Task: estimate the r2SCAN+rVV10 result for monoclinic Ir$_{2}$RuLa$_{6}$Br$_{3}$ [C2/m].
Answer: colour CIELAB (L*) 64, colour CIELAB (a*) 4, colour CIELAB (b*) -4 and colour CIELAB (C*) 6

Task: estimate the r2SCAN+rVV10 result for tetragonal BiCaSr [P4/nmm].
Answer: colour CIELAB (L*) 63, colour CIELAB (a*) 6, colour CIELAB (b*) -10 and colour CIELAB (C*) 12

Task: estimate the r2SCAN result for tetragonal Ga$_{2}$Rh$_{4}$FeMg [P4/mmm].
Answer: colour CIELAB (L*) 78, colour CIELAB (a*) 1, colour CIELAB (b*) 0.00 and colour CIELAB (C*) 1

Q: What does r2SCAN give for orthorhombic Pd$_{3}$YCa$_{2}$ [Cmmm]?
A: The colour CIELAB (L*) is 83, the colour CIELAB (a*) is 1, the colour CIELAB (b*) is 19 and the colour CIELAB (C*) is 19.

Q: What does r2SCAN give for cubic Ga$_{2}$Sc$_{6}$C [Fm-3m]?
A: The colour CIELAB (L*) is 73, the colour CIELAB (a*) is 8, the colour CIELAB (b*) is 5 and the colour CIELAB (C*) is 9.

Task: estimate the r2SCAN result for TaSn2 [Fddd].
Answer: colour CIELAB (L*) 76, colour CIELAB (a*) -1, colour CIELAB (b*) 2 and colour CIELAB (C*) 2

Task: estimate the r2SCAN result for Th2NiB10 [Pbam].
Answer: colour CIELAB (L*) 66, colour CIELAB (a*) 12, colour CIELAB (b*) 1 and colour CIELAB (C*) 12

Q: What does r2SCAN give for tetragonal Sn$_{3}$ZnPd$_{4}$Sr$_{2}$ [P-4m2]?
A: The colour CIELAB (L*) is 83, the colour CIELAB (a*) is -6, the colour CIELAB (b*) is 14 and the colour CIELAB (C*) is 15.

Task: estimate the r2SCAN+U result for rhombohedral MnTeO$_{2}$ [R-3m].
Answer: colour CIELAB (L*) 82, colour CIELAB (a*) 0.00, colour CIELAB (b*) 5 and colour CIELAB (C*) 5

Q: What does r2SCAN give for orthorhombic Hf$_{3}$MgN [Cmcm]?
A: The colour CIELAB (L*) is 76, the colour CIELAB (a*) is -1, the colour CIELAB (b*) is 4 and the colour CIELAB (C*) is 4.

Q: What does r2SCAN give for Ag2ZnGa8 [C2/m]?
A: The colour CIELAB (L*) is 89, the colour CIELAB (a*) is 1, the colour CIELAB (b*) is -2 and the colour CIELAB (C*) is 2.

Q: What does r2SCAN give for hexagonal Ga$_{2}$Au$_{3}$Ca [P6$_{3}$/mmc]?
A: The colour CIELAB (L*) is 86, the colour CIELAB (a*) is -1, the colour CIELAB (b*) is 2 and the colour CIELAB (C*) is 2.

Task: estimate the r2SCAN result for hexagonal Be$_{3}$Ni$_{2}$Lu [P6/mmm].
Answer: colour CIELAB (L*) 78, colour CIELAB (a*) 0.00, colour CIELAB (b*) 6 and colour CIELAB (C*) 6

Q: What does r2SCAN give for ZrRuRhAl [F-43m]?
A: The colour CIELAB (L*) is 73, the colour CIELAB (a*) is 9, the colour CIELAB (b*) is 5 and the colour CIELAB (C*) is 11.

Task: estimate the r2SCAN+rVV10 result for hexagonal La$_{10}$Sb$_{3}$Te$_{3}$ [P-62m].
Answer: colour CIELAB (L*) 63, colour CIELAB (a*) 14, colour CIELAB (b*) 0.00 and colour CIELAB (C*) 14

Task: estimate the r2SCAN result for orthorhombic AlTaZr [Imma].
Answer: colour CIELAB (L*) 79, colour CIELAB (a*) 0.00, colour CIELAB (b*) 2 and colour CIELAB (C*) 2

Q: What does r2SCAN give for tetragonal Zn$_{9}$Cu$_{2}$La [I4$_{1}$/amd]?
A: The colour CIELAB (L*) is 86, the colour CIELAB (a*) is -3, the colour CIELAB (b*) is 2 and the colour CIELAB (C*) is 3.

Task: estimate the r2SCAN result for PdAg2Au3 [P21/m].
Answer: colour CIELAB (L*) 82, colour CIELAB (a*) 1, colour CIELAB (b*) 9 and colour CIELAB (C*) 9

Task: estimate the r2SCAN result for trigonal SnGa$_{2}$Au$_{2}$Ba [P-3m1].
Answer: colour CIELAB (L*) 85, colour CIELAB (a*) 0.00, colour CIELAB (b*) 3 and colour CIELAB (C*) 3

Task: estimate the r2SCAN result for rhombohedral HfScPTe [R3m].
Answer: colour CIELAB (L*) 68, colour CIELAB (a*) 4, colour CIELAB (b*) 1 and colour CIELAB (C*) 4

Q: What does r2SCAN give for hexagonal Rh$_{6}$BaGe$_{3}$Si [P-6m2]?
A: The colour CIELAB (L*) is 79, the colour CIELAB (a*) is 0.00, the colour CIELAB (b*) is 6 and the colour CIELAB (C*) is 6.

Q: What does r2SCAN+rVV10 give for tetragonal Ag$_{2}$GeTe$_{4}$ [I-42m]?
A: The colour CIELAB (L*) is 55, the colour CIELAB (a*) is 12, the colour CIELAB (b*) is 0.00 and the colour CIELAB (C*) is 12.

Task: estimate the r2SCAN result for monoclinic Rh$_{2}$La$_{2}$Si [C2/c].
Answer: colour CIELAB (L*) 77, colour CIELAB (a*) 2, colour CIELAB (b*) 0.00 and colour CIELAB (C*) 2

Q: What does r2SCAN give for tetragonal Al$_{8}$RhY$_{2}$ [P4/mmm]?
A: The colour CIELAB (L*) is 79, the colour CIELAB (a*) is 1, the colour CIELAB (b*) is -4 and the colour CIELAB (C*) is 4.

Task: estimate the r2SCAN+rVV10 result for CaY6Te8 [Fm-3m].
Answer: colour CIELAB (L*) 47, colour CIELAB (a*) -3, colour CIELAB (b*) -23 and colour CIELAB (C*) 23

Task: estimate the r2SCAN result for In4GaSn [P4/mmm].
Answer: colour CIELAB (L*) 95, colour CIELAB (a*) -1, colour CIELAB (b*) -2 and colour CIELAB (C*) 2

Q: What does r2SCAN give for orthorhombic La$_{3}$Si$_{2}$ [Immm]?
A: The colour CIELAB (L*) is 75, the colour CIELAB (a*) is 2, the colour CIELAB (b*) is 3 and the colour CIELAB (C*) is 3.

Task: estimate the r2SCAN result for tetragonal Pd$_{2}$Ge [P4/nmm].
Answer: colour CIELAB (L*) 79, colour CIELAB (a*) 5, colour CIELAB (b*) 6 and colour CIELAB (C*) 7

Q: What does r2SCAN give for tetragonal Al$_{2}$Pt$_{2}$Ca [P4/nmm]?
A: The colour CIELAB (L*) is 86, the colour CIELAB (a*) is 0.00, the colour CIELAB (b*) is 9 and the colour CIELAB (C*) is 9.

Q: What does r2SCAN give for tetragonal Co$_{2}$LaAs$_{2}$ [I4/mmm]?
A: The colour CIELAB (L*) is 71, the colour CIELAB (a*) is 1, the colour CIELAB (b*) is 0.00 and the colour CIELAB (C*) is 1.

Task: estimate the r2SCAN result for tetragonal Sn$_{6}$Co$_{4}$Ca [I-42m].
Answer: colour CIELAB (L*) 77, colour CIELAB (a*) -1, colour CIELAB (b*) 1 and colour CIELAB (C*) 1

Task: estimate the r2SCAN result for hexagonal Ga$_{4}$SrBa [P6/mmm].
Answer: colour CIELAB (L*) 64, colour CIELAB (a*) 24, colour CIELAB (b*) -8 and colour CIELAB (C*) 25